r2SCAN+rVV10 and r2SCAN run on LaY2ScSe6 in R3 finished: Fröhlich α (electrons) = 2.23, conduction-band polaron binding energy = 67 meV, electron effective mass including polaronic renormalisation = 2.0 m_0, hole Fröhlich coupling constant = 1.59, E_bind of the hole polaron = 48 meV, effective mass of the hole polaron = 0.85 m_0
r2SCAN meta-GGA run on delta-zinc dicyanoaurate(I) in C2/c finished: Fröhlich α (electrons) = 1.83, conduction-band polaron binding energy = 59 meV, electron effective mass including polaronic renormalisation = 1.8 m_0
r2SCAN meta-GGA run on MgZnPtO4 in Imma finished: Fröhlich α (electrons) = 1.13, conduction-band polaron binding energy = 63 meV, electron effective mass including polaronic renormalisation = 0.59 m_0, hole Fröhlich coupling constant = 2.15, E_bind of the hole polaron = 123 meV, effective mass of the hole polaron = 2.7 m_0
r2SCAN meta-GGA run on monoclinic aluminum orthoniobate finished: Fröhlich α (electrons) = 3.17, conduction-band polaron binding energy = 302 meV, electron effective mass including polaronic renormalisation = 4.8 m_0, hole Fröhlich coupling constant = 5.37, average energy of the polar longitudinal-optic modes = 91 meV
r2SCAN meta-GGA run on La2SiO4Se in Pbcm finished: Fröhlich α (electrons) = 6.30, average energy of the polar longitudinal-optic modes = 35 meV
r2SCAN+rVV10 and r2SCAN run on KCuTe in P63/mmc finished: Fröhlich α (electrons) = 0.444, conduction-band polaron binding energy = 8.7 meV, electron effective mass including polaronic renormalisation = 0.15 m_0, hole Fröhlich coupling constant = 0.753, E_bind of the hole polaron = 15 meV, effective mass of the hole polaron = 0.48 m_0
r2SCAN meta-GGA run on SrCa2SbN in P4/mmm finished: Fröhlich α (electrons) = 0.826, conduction-band polaron binding energy = 29 meV, electron effective mass including polaronic renormalisation = 0.27 m_0, hole Fröhlich coupling constant = 0.836, E_bind of the hole polaron = 30 meV, effective mass of the hole polaron = 0.29 m_0
r2SCAN meta-GGA run on YOF in P21/c finished: Fröhlich α (electrons) = 2.41, conduction-band polaron binding energy = 165 meV, electron effective mass including polaronic renormalisation = 0.88 m_0, average energy of the polar longitudinal-optic modes = 66 meV
r2SCAN+rVV10 and r2SCAN run on Ba2HgS5 in Pnma finished: Fröhlich α (electrons) = 2.15, conduction-band polaron binding energy = 54 meV, electron effective mass including polaronic renormalisation = 1.5 m_0, hole Fröhlich coupling constant = 3.48, E_bind of the hole polaron = 88 meV, effective mass of the hole polaron = 5.7 m_0
r2SCAN meta-GGA run on Ag2Ga2Se3S in C2 finished: Fröhlich α (electrons) = 0.331, conduction-band polaron binding energy = 8.8 meV, electron effective mass including polaronic renormalisation = 0.13 m_0, hole Fröhlich coupling constant = 0.669, E_bind of the hole polaron = 18 meV, average energy of the polar longitudinal-optic modes = 26 meV
r2SCAN+rVV10 and r2SCAN run on CaIn2As2 in P63/mmc finished: Fröhlich α (electrons) = 0.167, conduction-band polaron binding energy = 4.7 meV, electron effective mass including polaronic renormalisation = 0.058 m_0, hole Fröhlich coupling constant = 0.291, E_bind of the hole polaron = 8.3 meV, average energy of the polar longitudinal-optic modes = 28 meV
r2SCAN meta-GGA run on scandium orthotantalate in P21/c finished: Fröhlich α (electrons) = 2.40, conduction-band polaron binding energy = 193 meV, electron effective mass including polaronic renormalisation = 1.3 m_0, hole Fröhlich coupling constant = 4.00, E_bind of the hole polaron = 327 meV, effective mass of the hole polaron = 6.1 m_0
r2SCAN meta-GGA run on macedonite (lead(II) titanate) finished: Fröhlich α (electrons) = 2.50, conduction-band polaron binding energy = 166 meV, electron effective mass including polaronic renormalisation = 2.5 m_0, hole Fröhlich coupling constant = 1.60, E_bind of the hole polaron = 106 meV, effective mass of the hole polaron = 0.76 m_0
r2SCAN meta-GGA run on orthorhombic lanthanum indium oxide finished: Fröhlich α (electrons) = 1.96, conduction-band polaron binding energy = 118 meV, electron effective mass including polaronic renormalisation = 0.69 m_0, hole Fröhlich coupling constant = 3.31, E_bind of the hole polaron = 201 meV, effective mass of the hole polaron = 2.9 m_0
r2SCAN meta-GGA run on Y2MgPtO6 in P21/c finished: Fröhlich α (electrons) = 3.82, conduction-band polaron binding energy = 238 meV, electron effective mass including polaronic renormalisation = 6.9 m_0, average energy of the polar longitudinal-optic modes = 59 meV
r2SCAN meta-GGA run on scandium orthovanadate in P2/c finished: Fröhlich α (electrons) = 4.41, conduction-band polaron binding energy = 284 meV, electron effective mass including polaronic renormalisation = 11 m_0, hole Fröhlich coupling constant = 3.14, E_bind of the hole polaron = 200 meV, effective mass of the hole polaron = 4.1 m_0